Calculated properties

| Compound | Symmetry | Case | Theory | Remark | Result |
|---|---|---|---|---|---|
| Ca6PtAu | Amm2, No. 38 | - | r2SCAN meta-GGA | - | width of hyperbolic range 0.00 eV; mean interband ε2 from 800 to 2500 nm 32 |
| Ba2GeP2 | P2_1/c, No. 14 | selenium dopant on a phosphorus site, Wyckoff position 4e (0.24, 0.6, 0.66), at the chemical potential limit most favorable to the defect | r²SCAN+rVV10 with HSE06 band edges | - | formation energy with Fermi level at valence band top (charge +1) 0.65 eV; formation energy with Fermi level at valence band top (charge -1) 2.23 eV |
| Nb2SSeTe2 | P3m1 | P3m1 order with 4% unlike pairs | HSE06+D3(BJ) | - | density of states within about 0.4 eV of the Fermi level 0.593 states/eV per atom |
| α-MoO3 | Pnma | - | r²SCAN+rVV10 and r²SCAN | - | hole Frohlich coupling 2.47; hole polaron binding 208 meV; hole polaron mass 3.4 m_e |
| FeSbS | P2_1/c, No. 14 | sulfur vacancy, in the growth regime where the defect forms most readily | r²SCAN with HSE06 band edges | - | formation energy with Fermi level at valence band top (charge +1) 1.85 eV; formation energy with Fermi level at valence band top (charge 0) 2.48 eV; formation energy with Fermi level at valence band top (charge -1) 3.23 eV; formation energy with Fermi level at valence band top (charge -2) 4.38 eV |
| Tm2Cu2In | P4/mbm, No. 127 | (2 0 1) surface plane, outermost layer Cu, subsurface Tm | r2SCAN meta-GGA | - | surface energy 1.2 J/m² |
| NbRh4Pt4 | I4/mmm, No. 139 | - | r2SCAN meta-GGA | - | field gradient Vzz (Nb) -1.55 ×10²¹ V/m²; field gradient's asymmetry (Nb) 0.00; quadrupole coupling size (Nb) 12.0 MHz; highest NQR line (Nb) 1.99 MHz; field gradient Vzz (Rh) -1.71 ×10²¹ V/m²; field gradient's asymmetry (Rh) 0.24 |
| TiVGe | I4/mmm, No. 139 | - | r2SCAN meta-GGA | - | absorption of a small sphere in water (400 to 700 nm) 14 μm²/μm³; absorption of a small sphere in water (700 to 1350 nm) 4.4 μm²/μm³ |
| ScCu3 | P63/mmc | - | HSE06 hybrid DFT | - | volume 15 Å³ per atom |
| CuAl8 | I4/mmm, No. 139 | biaxially strained by +2% in the (001) plane | HSEsol | - | theoretical band gap 0.0 eV |
| ZnC2N2S2 | C2/m | - | BEEF-vdW | - | energy of formation 0.0 eV per atom |
| Ni2Te3O8 | C2/c, No. 15 | - | r²SCAN+U | - | electrons per atom (filled shells, O 2p) 5.1; band centre from the valence band top (filled shells, O 2p) -3.13 eV |
| GaIn4As3P2 | R3m | at 3 GPa | SG4 | - | lowest optical phonon at the zone centre (negative if imaginary) 29.10 cm⁻¹ |
| Cu2AuGa | P4/mmm, No. 123 | - | r2SCAN meta-GGA | - | quadrupole coupling size (Ga) 1.00 MHz; highest NQR line (Ga) 0.502 MHz |
| SrCaZnAs2 | Cmc21 | Sb substituting for As (6-fold site), 1 in 12 | r2SCAN meta-GGA | - | substitution energy 0.5 eV |
| HfSBr | R3m, No. 160 | - | r²SCAN+rVV10 | the magnetic order is undecided | largest atomic moment 0.27 μB; magnetisation 0.13 T; size of the spin polarisation at Fermi level 75 %; lead of parallel spins over the best other order 0.0 meV per magnetic atom |